| Formula | Symmetry | Method | Remark | Result |
|---|---|---|---|---|
| L12 Pt3Zn | Pm-3m | PBEsol | - | volume of the conventional unit cell (Z = 1) 58.16 Å³ |
| monoclinic H2Al2TeSeO10 | #5 | SevenNet-0+D3(BJ) (machine-learned potential) | - | volume of the conventional unit cell 357.8 Å³; number of formula units Z 2 |
| D019 Mg3Y | #194 | PET-OMAD-S (machine-learned potential) | - | volume of the conventional unit cell 194.4 Å³; number of formula units Z 2; volume per atom 24.30 Å³ |
| monoclinic lithium hafnium zirconium oxide Li4HfZrO6 | #5 | HSE06 | - | volume of the conventional unit cell 241.2 Å³; number of atoms in the cell 24 |
| tetragonal mercury oxide | #87 | PET-OMAD-S (machine-learned potential) | doubtful: it relaxed to a cell whose proportions differ from the given one's by over 8% | volume of the conventional unit cell 316.2 Å³; number of atoms in the cell 16 |
| monoclinic indium gallium sulfide In7Ga5S18 | #8 | r2SCAN+rVV10 | - | volume of the conventional unit cell 1354 Å³; number of formula units Z 2 |
| rhombohedral Rh2Ge3Te3 | #148 | r2SCAN+rVV10 | - | volume of the conventional unit cell (hexagonal axes) 1081 Å³; number of atoms in the cell 48; volume per atom 22.52 Å³ |
| orthorhombic NbTi5C2As2 | #38 | r2SCAN | - | volume of the conventional unit cell 277.6 Å³; number of formula units Z 2 |
| tetragonal manganese copper sulfide MnCu4S5 | #82 | MACE-MPA-0 (machine-learned potential) | - | volume of the conventional unit cell 359.3 Å³; number of atoms in the cell 20; volume per atom 17.96 Å³ |
| Sc4AlGaN6 | C2 | PBE | - | volume of the conventional unit cell (24 atoms) 257.7 Å³; volume per atom 10.74 Å³ |
| tetragonal Ca122 | #139 | r2SCAN | - | volume of the conventional unit cell (Z = 2) 185.8 Å³ |
| trigonal molybdenum zinc indium fluoride MoZnInF6 | #149 | r2SCAN+rVV10 | - | volume of the conventional unit cell 149.9 Å³; number of formula units Z 1; volume per atom 16.66 Å³ |
| γ-manganese dioxide | #12 | HSE06 | - | volume of the conventional unit cell (18 atoms) 172.1 Å³ |
| rhombohedral intermetallic BaSr2Cu | #166 | PBEsol | - | volume of the conventional unit cell (hexagonal axes) 523.2 Å³; number of atoms in the cell 12; volume per atom 43.60 Å³ |
| SrIrRhO6 | P312 | AM05 | - | volume of the conventional unit cell 124.0 Å³; number of atoms in the cell 9 |
| orthorhombic cesium potassium rubidium oxide Cs3KRb2O6 | #44 | HSE06 | - | volume of the conventional unit cell (24 atoms) 585.9 Å³; volume per atom 24.41 Å³ |
| InNbO4 | Cmmm | r2SCAN | - | volume of the conventional unit cell (12 atoms) 148.3 Å³; volume per atom 12.36 Å³ |
| CaAu5Ge2 | Immm | MACE-MPA-0 (machine-learned potential) | - | volume of the conventional unit cell (Z = 2) 329.6 Å³; volume per atom 20.60 Å³ |
| monoclinic yttrium thorium boride YThB5 | #14 | r2SCAN | - | volume of the conventional unit cell (28 atoms) 371.3 Å³ |
| monoclinic hafnium zirconium platinum sulfide HfZr4PtS12 | #12 | rev-vdW-DF2 | - | volume of the conventional unit cell 787.7 Å³; number of formula units Z 2 |
| rhombohedral lutetium(III) telluride | #166 | r2SCAN | - | volume of the conventional unit cell (hexagonal axes) 512.6 Å³; number of atoms in the cell 15; volume per atom 34.17 Å³ |
| Nb2Pt | C2/m | r2SCAN | - | volume of the conventional unit cell (6 atoms) 101.4 Å³ |
| rhombohedral lithium rhenium oxide Li2ReO3 | #167 | PBEsol | not the ground state | volume of the conventional unit cell (hexagonal axes) 311.7 Å³; number of atoms in the cell 36 |
| rhombohedral discandium carbide | #166 | PBEsol | - | volume of the conventional unit cell (hexagonal axes, Z = 3) 155.3 Å³ |
| orthorhombic intermetallic Y3Cu3Al2In | #38 | r2SCAN | - | volume of the conventional unit cell 353.7 Å³; number of formula units Z 2 |
| tetragonal intermetallic HfPtAu2 | #123 | HSE12s | - | volume of the conventional unit cell (4 atoms) 71.18 Å³; volume per atom 17.80 Å³ |
| rhombohedral SnSi4CGe4 | #160 | r2SCAN | - | volume of the conventional unit cell (hexagonal axes, 30 atoms) 616.2 Å³ |
| cubic barium arsenide Ba4As3 | #220 | HSEsol | - | volume of the conventional unit cell 950.3 Å³; number of formula units Z 4; volume per atom 33.94 Å³ |
| CsSrSb | P4/nmm | HSE06 | - | volume of the conventional unit cell 291.1 Å³; number of formula units Z 2; volume per atom 48.52 Å³ |
| cubic zinc(II) selenide | #217 | PET-MAD-S 1.6 (machine-learned potential) | - | volume of the conventional unit cell (Z = 8) 462.6 Å³; volume per atom 28.92 Å³ |
| cubic intermetallic MgNi4Sn | #216 | r2SCAN | - | volume of the conventional unit cell 314.4 Å³; number of formula units Z 4 |
| monoclinic tantalum ruthenium oxide TaRuO4 | #14 | MACE-MPA-0 (machine-learned potential) | - | volume of the conventional unit cell 126.7 Å³; number of formula units Z 2 |